orthorhombic SrYCoO4 (Aem2)
functional: r²SCAN+U
electric field gradient Vzz at Sr: -4.53 ×10²¹ V/m²
Sr-site field-gradient asymmetry parameter: 0.24
Sr quadrupolar coupling magnitude: 33.4 MHz
highest zero-field quadrupole resonance frequency of the Sr nuclei: 5.55 MHz
electric field gradient Vzz at Y: -6.88 ×10²¹ V/m²
Y-site field-gradient asymmetry parameter: 0.29

orthorhombic HfRhSi2 (Pnma)
functional: r²SCAN
electric field gradient Vzz at Hf: -7.99 ×10²¹ V/m²
Hf-site field-gradient asymmetry parameter: 0.19
Hf quadrupolar coupling magnitude: 651 MHz
highest zero-field quadrupole resonance frequency of the Hf nuclei: 139 MHz
electric field gradient Vzz at Rh: 1.39 ×10²¹ V/m²
Rh-site field-gradient asymmetry parameter: 0.81

tetragonal Sc2CuZn (P4/mmm)
functional: r²SCAN
electric field gradient Vzz at Sc: 0.31 ×10²¹ V/m²
Sc-site field-gradient asymmetry parameter: 0.72
Sc quadrupolar coupling magnitude: 1.63 MHz
highest zero-field quadrupole resonance frequency of the Sc nuclei: 0.331 MHz
electric field gradient Vzz at Cu: 0.84 ×10²¹ V/m²
Cu-site field-gradient asymmetry parameter: 0.00

rhombohedral Mg2Pd4BiSb (R-3m)
functional: r²SCAN
electric field gradient Vzz at Mg: 0.23 ×10²¹ V/m²
Mg-site field-gradient asymmetry parameter: 0.00
Mg quadrupolar coupling magnitude: 1.08 MHz
highest zero-field quadrupole resonance frequency of the Mg nuclei: 0.325 MHz
electric field gradient Vzz at Bi: 2.51 ×10²¹ V/m²
Bi-site field-gradient asymmetry parameter: 0.00

Cs2AgLaI6 (P-3m1)
functional: r²SCAN+rVV10
electric field gradient Vzz at La: -2.12 ×10²¹ V/m²
La-site field-gradient asymmetry parameter: 0.00
La quadrupolar coupling magnitude: 10.5 MHz
highest zero-field quadrupole resonance frequency of the La nuclei: 2.26 MHz
electric field gradient Vzz at I: 9.55 ×10²¹ V/m²
I-site field-gradient asymmetry parameter: 0.87

monoclinic TbMoO4F (P2_1/c)
functional: r²SCAN
electric field gradient Vzz at Mo: 5.59 ×10²¹ V/m²
Mo-site field-gradient asymmetry parameter: 0.77
Mo quadrupolar coupling magnitude: 2.97 MHz
highest zero-field quadrupole resonance frequency of the Mo nuclei: 0.817 MHz
electric field gradient Vzz at F: -2.60 ×10²¹ V/m²
F-site field-gradient asymmetry parameter: 0.76

tetragonal Hf2Pd2Cu2InGa (P-4m2)
functional: r²SCAN
electric field gradient Vzz at Pd: 1.70 ×10²¹ V/m²
Pd-site field-gradient asymmetry parameter: 0.71
Pd quadrupolar coupling magnitude: 27.1 MHz
highest zero-field quadrupole resonance frequency of the Pd nuclei: 7.52 MHz
electric field gradient Vzz at Cu: 0.54 ×10²¹ V/m²
Cu-site field-gradient asymmetry parameter: 0.76

triclinic C14H18Br2N2S2 (P-1)
functional: r²SCAN+rVV10
electric field gradient Vzz at N: -7.72 ×10²¹ V/m²
N-site field-gradient asymmetry parameter: 0.01
N quadrupolar coupling magnitude: 3.82 MHz
highest zero-field quadrupole resonance frequency of the N nuclei: 2.87 MHz
electric field gradient Vzz at S: 16.3 ×10²¹ V/m²
S-site field-gradient asymmetry parameter: 0.61

orthorhombic Nb12Au3Al (Pmmm)
functional: r²SCAN
electric field gradient Vzz at Al: -0.49 ×10²¹ V/m²
Al-site field-gradient asymmetry parameter: 0.89
Al quadrupolar coupling magnitude: 1.75 MHz
highest zero-field quadrupole resonance frequency of the Al nuclei: 0.470 MHz

δ-NH4Br
functional: r²SCAN+rVV10
electric field gradient Vzz at N: 0.00 ×10²¹ V/m²
electric field gradient Vzz at H: 2.85 ×10²¹ V/m²
H-site field-gradient asymmetry parameter: 0.00
H quadrupolar coupling magnitude: 0.197 MHz
highest zero-field quadrupole resonance frequency of the H nuclei: 0.147 MHz
electric field gradient Vzz at Br: 0.00 ×10²¹ V/m²

Ti12CuGa3 (P4/mmm)
functional: r²SCAN
electric field gradient Vzz at Cu: 0.26 ×10²¹ V/m²
Cu-site field-gradient asymmetry parameter: 0.23
Cu quadrupolar coupling magnitude: 1.36 MHz
highest zero-field quadrupole resonance frequency of the Cu nuclei: 0.684 MHz

hexagonal Zr3Rh2IrZn3 (P-62m)
functional: r²SCAN
electric field gradient Vzz at Zr: -1.70 ×10²¹ V/m²
Zr quadrupolar coupling magnitude: 7.24 MHz
highest zero-field quadrupole resonance frequency of the Zr nuclei: 2.17 MHz
electric field gradient Vzz at Rh: 12.6 ×10²¹ V/m²
Rh-site field-gradient asymmetry parameter: 0.00

orthorhombic Mg5In2 (Ibam)
functional: r²SCAN
electric field gradient Vzz at In: -2.40 ×10²¹ V/m²
In-site field-gradient asymmetry parameter: 0.42
In quadrupolar coupling magnitude: 44.8 MHz
highest zero-field quadrupole resonance frequency of the In nuclei: 7.36 MHz

monoclinic InAsSe3 (C2/m)
functional: r²SCAN+rVV10
electric field gradient Vzz at In: 6.49 ×10²¹ V/m²
In-site field-gradient asymmetry parameter: 0.14
In quadrupolar coupling magnitude: 121 MHz
highest zero-field quadrupole resonance frequency of the In nuclei: 20.2 MHz
electric field gradient Vzz at As: -14.1 ×10²¹ V/m²
As-site field-gradient asymmetry parameter: 0.02

orthorhombic Na2PbTeSe (Cmcm)
functional: r²SCAN+rVV10
electric field gradient Vzz at Na: -0.63 ×10²¹ V/m²
Na-site field-gradient asymmetry parameter: 0.24
Na quadrupolar coupling magnitude: 1.60 MHz
highest zero-field quadrupole resonance frequency of the Na nuclei: 0.806 MHz
electric field gradient Vzz at Pb: -5.15 ×10²¹ V/m²
Pb-site field-gradient asymmetry parameter: 0.54

tetragonal CrNiPt2 (I4/mmm)
functional: r²SCAN
electric field gradient Vzz at Cr: 1.57 ×10²¹ V/m²
Cr quadrupolar coupling magnitude: 5.71 MHz
highest zero-field quadrupole resonance frequency of the Cr nuclei: 2.85 MHz

orthorhombic CdPH (Ama2)
functional: r²SCAN
electric field gradient Vzz at Cd: -5.99 ×10²¹ V/m²
Cd-site field-gradient asymmetry parameter: 0.49
electric field gradient Vzz at P: 3.49 ×10²¹ V/m²
P-site field-gradient asymmetry parameter: 0.46
electric field gradient Vzz at H: 1.77 ×10²¹ V/m²
H-site field-gradient asymmetry parameter: 0.02

tetragonal Ba2CaCu3O6 (P4/mmm)
functional: r²SCAN+U
electric field gradient Vzz at Ba: 5.74 ×10²¹ V/m²
Ba-site field-gradient asymmetry parameter: 0.00
Ba quadrupolar coupling magnitude: 32.7 MHz
highest zero-field quadrupole resonance frequency of the Ba nuclei: 16.4 MHz
electric field gradient Vzz at Ca: -1.50 ×10²¹ V/m²
Ca-site field-gradient asymmetry parameter: 0.00

tetragonal CaLaPd5Ge2 (P4/mmm)
functional: r²SCAN
electric field gradient Vzz at Ca: -1.50 ×10²¹ V/m²
Ca-site field-gradient asymmetry parameter: 0.00
Ca quadrupolar coupling magnitude: 1.48 MHz
highest zero-field quadrupole resonance frequency of the Ca nuclei: 0.317 MHz
electric field gradient Vzz at La: -0.35 ×10²¹ V/m²
La-site field-gradient asymmetry parameter: 0.00

monoclinic NaCr2Cl6 (C2/m)
functional: r²SCAN+U
electric field gradient Vzz at Na: -0.38 ×10²¹ V/m²
Na-site field-gradient asymmetry parameter: 0.46
Na quadrupolar coupling magnitude: 0.957 MHz
highest zero-field quadrupole resonance frequency of the Na nuclei: 0.496 MHz
electric field gradient Vzz at Cr: 5.24 ×10²¹ V/m²
Cr-site field-gradient asymmetry parameter: 0.01

K2PoCl6 (P21/c)
functional: r²SCAN+rVV10
electric field gradient Vzz at K: -0.52 ×10²¹ V/m²
K-site field-gradient asymmetry parameter: 0.63
K quadrupolar coupling magnitude: 0.758 MHz
highest zero-field quadrupole resonance frequency of the K nuclei: 0.404 MHz
electric field gradient Vzz at Po: -3.99 ×10²¹ V/m²
Po-site field-gradient asymmetry parameter: 0.21

tetragonal Fe4Pt5Al (P4/mmm)
functional: r²SCAN
electric field gradient Vzz at Al: -0.87 ×10²¹ V/m²
Al-site field-gradient asymmetry parameter: 0.00
Al quadrupolar coupling magnitude: 3.09 MHz
highest zero-field quadrupole resonance frequency of the Al nuclei: 0.927 MHz

orthorhombic Ba3OTe2 (Pnma)
functional: r²SCAN+rVV10
electric field gradient Vzz at O: 0.94 ×10²¹ V/m²
O-site field-gradient asymmetry parameter: 0.62
O quadrupolar coupling magnitude: 0.585 MHz
highest zero-field quadrupole resonance frequency of the O nuclei: 0.165 MHz

monoclinic Cs6Au5H (C2/m)
functional: r²SCAN
electric field gradient Vzz at H: 0.00 ×10²¹ V/m²